First-principles data

Task: estimate the SCAN result for CsRbLi4Cl6 (C2/m).
Answer: conventional cell volume 563.1 Å³, number of formula units Z 2 and volume per atom 23.46 Å³

Task: estimate the r2SCAN+rVV10 result for Ge4SiC5 (R3m).
Answer: conventional cell volume (hexagonal axes) 376.6 Å³ and number of formula units Z 3

Q: What does HSEsol give for KHgP (P63/mmc)?
A: The conventional cell volume is 161.6 Å³ and the number of formula units Z is 2.

Task: estimate the PBEsol result for Ga2O3 (Pbcn).
Answer: conventional cell volume (20 atoms) 188.9 Å³

Task: estimate the PET-OMAD-S (machine-learned potential) result for PtInSn (F-43m).
Answer: conventional cell volume (12 atoms) 261.4 Å³

Q: What does PBEsol give for Mo4Cr3WMn4Al4 (P-43m)?
A: The conventional cell volume (16 atoms) is 210.0 Å³ and the volume per atom is 13.13 Å³.

Task: estimate the r²SCAN result for YNb3(PO4)6 (R3).
Answer: conventional cell volume (hexagonal axes) 1494 Å³ and number of atoms in the cell 102

Task: estimate the r²SCAN result for CoPtIr2Si5 (P3m1).
Answer: conventional cell volume (Z = 1) 132.9 Å³ and volume per atom 14.77 Å³

Q: What does r²SCAN give for K2CuP (Cmcm)?
A: The conventional cell volume (Z = 4) is 415.4 Å³.

Q: What does LDA give for P2Se3 (P-3m1)?
A: The conventional cell volume (Z = 1) is 99.63 Å³.

Q: What does PBE give for MnPCl8 (P42/n)?
A: The conventional cell volume (20 atoms) is 770.2 Å³.

Q: What does r²SCAN give for Na2H(OH) (Cm)?
A: The conventional cell volume (10 atoms) is 113.5 Å³.